First-principles data

NaLa3I4 [P63mc]
functional: r²SCAN+rVV10
largest atomic magnetic moment: 0.18 Bohr magnetons
volume magnetization μ$_{0M}$: 0.07 T
abs((N_↑ − N_↓)/(N_↑ + N_↓)) at E$_F$: 45 %
min(E$_{non}$-FM) − E$_{FM}$: 10 meV per magnetic atom

MgMnF$_4$ [I4$_1$md, #109]
functional: r2SCAN
largest atomic magnetic moment: 4.19 Bohr magnetons
volume magnetization μ$_{0M}$: 0.00 T
min(E$_{non}$-FM) − E$_{FM}$: -15.9 meV per magnetic atom

NiFeIO$_6$ [P4$_2$nm, #102]
functional: r²SCAN+U
average volume per atom: 11 Å3/atom

SrTl [Pm-3m, #221]
functional: r²SCAN, for the best-conducting or the mean polarisation
remark: above a zero of ε1 at 4.56 eV that is too damped to count
ħω_p of the lowest plasmon (most conductive polarisation or polarisation average): 6.71 eV

Cs$_2$SnI$_6$ [Fm-3m, #225], gap: HSE06, wavelength: 589, thickness: 500
functional: an independent-particle absorption spectrum (r²SCAN+rVV10, shifted to HSE06's gap)
calculated absorption onset offset E$_{onset}$ − E$_g$: 0.49 eV
polarization-dependent absorption edge shift: 0.00 eV
optical absorption coefficient α at 589 nm: 7.42 per μm
theoretical maximum solar cell efficiency for a film 500 nm thick: 16.4 %

LiOH [P4/nmm, #129]
functional: optB86b-vdW
E$_{exf}$: 19.8 meV/Å^2

CsMnCrI$_6$ [C2, #5]
functional: r²SCAN+U
crystal density: 4.47 g/cm³
energy above the lowest-energy combination of other phases: 139 meV per atom

Cu2O [Pn-3m], -1.5% biaxial strain in the (001) plane, other dimensions held
functional: LDA (VWN)
harmonic average of the effective mass of holes over crystal directions: 0.319 mₑ
experimental value: unstrained Cu2O (Pn-3m): hole mass = 0.58 m_e (cyclotron resonance)

ordered Ga$_{0.5}$Al$_{1.5}$O$_3$ [Pc, #7]
functional: PBE
average volume per atom: 9 Å3/atom

BaVSe3 [P63/mmc], no spin
functional: WC
remark: doubtful: it includes the strain energy of another functional's geometry
energy relative to the solution obtained from ferromagnetic initial spins: 114.4 meV per V atom

Pd2BC2 [I4/mmm]
functional: LDA
formation energy from the elements: 0.8 eV/atom

Sc2H [P-6m2]
functional: PBE
crystal density: 2.94 g/cm³
energy above the lowest-energy combination of other phases: 18 meV per atom
E$_{coh}$: 3.82 eV/atom
N(E$_F$): 0.73 per eV per atom

Na$_3$La$_3$Sn$_2$S$_8$ [R3m, #160]
functional: r2SCAN
net magnetic moment μ: 0.0 μ_B/atom

CeHf$_3$N$_5$ [Cmcm, #63]
functional: PBE
average volume per atom: 13 Å3/atom

Bi$_2$MgI$_2$ [R-3m, #166]
functional: rev-vdW-DF2
crystal density: 6.20 g/cm³
energy above the lowest-energy combination of other phases: 67 meV per atom

CeCl2F6 [Cm]
functional: HSE06
calculated min. direct gap: 2.31 eV

HfZrCSi [P4/mmm]
functional: SevenNet-0 (machine-learned potential)
G$_H$: 82.76 GPa
Hill-averaged Young's modulus: 211.8 GPa
stiffness matrix element C11: 237.8 GPa
stiffness matrix element C12: 137.1 GPa
stiffness matrix element C13: 68.43 GPa
stiffness matrix element C33: 431.7 GPa

MgZnO2 [P3m1], -0.75% biaxial strain in the (0001) plane
functional: PBEsol on HSE06 bands + SOC
electron mobility averaged over all directions at 300 K: 184.0 cm2/V·s
electron mobility at 300 K averaged over directions in the strained plane: 203.2 cm2/V·s
electron mobility μ$_⊥$ (perpendicular to the strained plane, T = 300 K): 145.6 cm2/V·s

LiReO3 [R3c]
functional: r2SCAN
crystal density: 8.02 g/cm³
E$_{coh}$: 5.39 eV/atom
N(E$_F$): 0.33 per eV per atom

WRuSi [F-43m, #216]
functional: PET-OMAD-S (machine-learned potential)
G$_H$: 62.68 GPa
Hill-averaged Young's modulus: 172.7 GPa
stiffness matrix element C11: 295.6 GPa
stiffness matrix element C12: 205.4 GPa
stiffness matrix element C44: 78.17 GPa
Poisson's ratio (Voigt–Reuss–Hill average): 0.378

TiAl3-type NbGa$_3$, -1.5% isotropic strain within the (001) plane
functional: PBEsol
ρλ figure of merit for basal-plane transport: 51.67 10⁻¹⁶ Ω m²
ρλ along the c-axis: 32.87 10⁻¹⁶ Ω m²
strain energy E$_s$: 7.797 meV per atom
average in-plane stress (tensile positive): -5.605 GPa

GaCr$_2$WO$_8$ [Imm2, #44]
functional: r²SCAN+U
remark: the magnetic order is undecided
largest atomic magnetic moment: 2.28 Bohr magnetons
volume magnetization μ$_{0M}$: 0.48 T
min(E$_{non}$-FM) − E$_{FM}$: 0.0 meV per magnetic atom

BaAl2Si2 [I4/mmm]
functional: r²SCAN, for the best-conducting or the mean polarisation
ħω_p of the lowest plasmon (most conductive polarisation or polarisation average): 12.53 eV

ordered HfSn$_{0.25}$Ge$_{0.25}$Si$_{0.5}$O$_4$ [P-4m2, #115], +1.5% equibiaxial strain in (001), other strain components zero
functional: PET-OMat-S+D3(BJ) (machine-learned potential)
strain energy E$_s$: 7.091 meV per atom
average in-plane stress (tensile positive): 6.258 GPa